First-principles data

C<sub>16</sub>H<sub>18</sub>ClN<sub>3</sub>O [P-1] was studied in r²SCAN+rVV10, where its cell volume V (78 atoms) equals 705.1 Å³.
In2AlSbAs2 [P3m1] was studied in PBEsol, where its cell volume V (Z = 1) equals 170.4 Å³.
Within PET-OMat-S (machine-learned potential), Cu<sub>2</sub>Ga<sub>2</sub>SeS<sub>3</sub> [C2] is found to have a cell volume V (16 atoms) of 318.7 Å³.
bismuth vanadium tetraoxide [P3<sub>1</sub>21] was studied in PBE, where its cell volume V equals 331.9 Å³ and its number of atoms in the cell equals 18.
SnGeSi<sub>2</sub>O<sub>8</sub> [Pm] was studied in rigid-ion Morse (force field), where its cell volume V equals 113.5 Å³, its number of atoms in the cell equals 12 and its volume per atom equals 9.458 Å³.
NaBiTi2O6 [P4mm] was studied in MACE-MPA-0 (machine-learned potential), where its cell volume V equals 135.6 Å³, its number of formula units Z equals 1 and its volume per atom equals 13.56 Å³.
Within r²SCAN, Sc<sub>3</sub>FeC<sub>4</sub> [Immm] is found to have a cell volume V of 179.8 Å³, a number of formula units Z of 2 and a volume per atom of 11.24 Å³.
Within r²SCAN+U+rVV10, RbSrMnCl<sub>5</sub> [C2/c] is found to have a cell volume V of 1032 Å³, a number of formula units Z of 4 and a volume per atom of 32.24 Å³.
Within AM05, Pb<sub>6</sub>S<sub>5</sub>Te [C2/m] is found to have a cell volume V (24 atoms) of 653.7 Å³ and a volume per atom of 27.24 Å³.
CoB<sub>2</sub>O<sub>3</sub>F(NO<sub>3</sub>) [R3] was studied in r²SCAN+U+rVV10, where its cell volume V (hexagonal axes) equals 349.5 Å³, its number of atoms in the cell equals 33 and its volume per atom equals 10.59 Å³.
Within r²SCAN+rVV10, Ga<sub>17</sub>As<sub>15</sub> [I-43m] is found to have a cell volume V of 1446 Å³, a number of formula units Z of 2 and a volume per atom of 22.59 Å³.
Within HSE06, Y<sub>4</sub>N<sub>2</sub>S<sub>2</sub>Se [C2/m] is found to have a cell volume V of 391.3 Å³ and a number of formula units Z of 2.
Within PBE, KAlSe<sub>2</sub> [I-42d] is found to have a cell volume V of 476.3 Å³, a number of formula units Z of 4 and a volume per atom of 29.77 Å³.
Within GAM, NiZnAs [P4/nmm] is found to have a cell volume V of 89.35 Å³, a number of formula units Z of 2 and a volume per atom of 14.89 Å³.
Within HSE06, K<sub>8</sub>SrCaW<sub>4</sub>ReO<sub>20</sub>(AsO<sub>4</sub>) [P1] is found to have a cell volume V (Z = 1) of 776.8 Å³.
SrB<sub>2</sub>Se<sub>4</sub> [I422] was studied in HSE06+D3, where its cell volume V equals 299.3 Å³ and its number of atoms in the cell equals 14.